Simulation summary

cubic La₂MgTl in Fm3̄m was studied in PET-OMat-S (machine-learned potential), where its unit cell volume (Z = 4) equals 502.0 Å³.
HfWN2 in P-6m2 was studied in MACE-MPA-0 (machine-learned potential), where its unit cell volume equals 43.37 Å³ and its number of atoms in the cell equals 4.
hexagonal ordered Mg₀.₅Zn₀.₅O in P6̄m2 was studied in MACE-MPA-0 (machine-learned potential), where its unit cell volume (4 atoms) equals 46.16 Å³.
Within r2SCAN meta-GGA, tetragonal Fe₃Ni₄Ga in P4/mmm is found to have a unit cell volume of 91.35 Å³ and a number of atoms in the cell of 8.
Within HSE06 hybrid DFT, trigonal RuPt₆Ag₃ in P3m1 is found to have a unit cell volume (Z = 1) of 155.1 Å³ and a volume per atom of 15.51 Å³.
monoclinic PtPdIn in C2/m was studied in HISS, where its unit cell volume (12 atoms) equals 197.3 Å³.
cubic TaNiGa in F4̄3m was studied in r2SCAN meta-GGA, where its unit cell volume (Z = 4) equals 185.1 Å³ and its volume per atom equals 15.42 Å³.
monoclinic Al₂B₂N₃P in Cm was studied in PET-MAD-S 1.6 (machine-learned potential), where its unit cell volume equals 156.6 Å³ and its number of atoms in the cell equals 16.